Computed values

Formula; Symmetry; Functional; Remark; Result
TiMoSi; Ima2; PET-MAD-S 1.6 (machine-learned potential); -; cell volume (Z = 4) 176.9 Å³
BiCuF5; C2/c; r²SCAN; -; "volume of the conventional unit cell 432.6 Å³; number of formula units Z 4; volume per atom 15.45 Å³"
NiCr3Ru4(BO3)8; R-3; r²SCAN; -; "cell volume (hexagonal axes) 1068 Å³; number of formula units Z 3"
Ti2NbPd; P4/mmm; r²SCAN; -; unit-cell volume (4 atoms) 65.56 Å³
IrPtCo3Al5; P4mm; BEEF-vdW; -; conventional cell volume (10 atoms) 127.7 Å³
CaSCl; C2/m; HSE06+D3; -; "unit cell volume 281.9 Å³; number of atoms in the cell 12"
Ta3Mo5; Im-3m; r²SCAN; -; "unit-cell volume 262.1 Å³; number of atoms in the cell 16; volume per atom 16.38 Å³"
VIr2; I41/amd; r²SCAN; -; "conventional cell volume 331.9 Å³; number of formula units Z 8"
Ba2Pt2ZnCd; C2/m; r²SCAN; -; "unit-cell volume 658.9 Å³; number of atoms in the cell 24"
Ba3Al3P5; R-3c; r2SCAN+rVV10; -; conventional cell volume (hexagonal axes, 198 atoms) 5354 Å³
AuCd4; P-3m1; r²SCAN; -; "volume of the conventional unit cell 103.7 Å³; number of formula units Z 1"
BiPTe2I2; Pm; rVV10; -; "unit cell volume 214.7 Å³; number of formula units Z 1; volume per atom 35.79 Å³"
Ti3Ir2CoAl3; P-62m; r²SCAN; -; "volume of the unit cell 131.6 Å³; number of formula units Z 1; volume per atom 14.63 Å³"
Co4CuAl5; R-3m; EAM (force field); -; unit-cell volume (hexagonal axes, 30 atoms) 395.2 Å³
KLaHf2O6; Amm2; RPBE; -; unit-cell volume (20 atoms) 289.9 Å³
CaCd2; P63/mmc; GGA-PBEsol; -; "conventional cell volume 289.4 Å³; number of atoms in the cell 12"
Fe3ZnC; Pm-3m; WC; -; "unit cell volume 52.34 Å³; number of formula units Z 1; volume per atom 10.47 Å³"
HgZnSSe; P3m1; CHGNet 0.3.0+D3(BJ) (machine-learned potential); -; "cell volume 96.83 Å³; number of atoms in the cell 4"
Pt2Be; Cmcm; r²SCAN; -; "unit cell volume 155.0 Å³; number of formula units Z 4; volume per atom 12.92 Å³"
NiCu4Al2; R3m; EAM (force field); doubtful: it relaxed to a cell whose proportions differ from the given one's by over 8%; "volume of the unit cell (hexagonal axes) 275.8 Å³; number of atoms in the cell 21"
TiPt2Cd; P4/mmm; r²SCAN; -; "cell volume V 65.00 Å³; number of formula units Z 1; volume per atom 16.25 Å³"
In4AlAs5; R3m; r²SCAN; -; "cell volume V (hexagonal axes) 819.3 Å³; number of formula units Z 3; volume per atom 27.31 Å³"
Ca2IrCdN; P4/mmm; r²SCAN; -; "unit cell volume 98.00 Å³; number of atoms in the cell 5; volume per atom 19.60 Å³"
Ca2CoTaO6; P21/m; r2SCAN+U; -; "unit cell volume 232.4 Å³; number of atoms in the cell 20"